Simulation summary

1. HgLi₂GeO₄ in I4̄2m: r2SCAN electron effective mass for density of states calculations 0.32 m₀, effective conduction band density of states (300 K) 4.4e+18 cm^-3, E_CB2 − E_CB1 4.86 eV, effective mass of holes 1.9 m₀, DOS effective mass m*_DOS (holes) 5.3 m₀, VB effective density of states at room temperature 3.1e+20 cm^-3
2. ZrTl₂F₆ in P4₂/mnm: r2SCAN electron effective mass for density of states calculations 2.3 m₀, effective conduction band density of states (300 K) 9e+19 cm^-3, E_CB2 − E_CB1 0.00 eV, effective mass of holes 1.5 m₀, DOS effective mass m*_DOS (holes) 1.5 m₀, VB effective density of states at room temperature 4.5e+19 cm^-3
3. ordered Mg₀.₂Cd₀.₈O in I4/m: r2SCAN electron effective mass for density of states calculations 0.18 m₀, effective conduction band density of states (300 K) 2e+18 cm^-3, effective mass of holes 1.4 m₀, DOS effective mass m*_DOS (holes) 6.8 m₀, VB effective density of states at room temperature 4.4e+20 cm^-3, energy separation between the two highest valence bands 0.00 eV
4. MnSr₂F₆ in P4₂/mnm: r2SCAN+U electron effective mass for density of states calculations 0.35 m₀, effective conduction band density of states (300 K) 5.2e+18 cm^-3, energy separation to the next conduction band of the same spin 1.10 eV, energy separation to the opposite-spin conduction band minimum 0.27 eV, effective mass of holes 14 m₀, DOS effective mass m*_DOS (holes) 13 m₀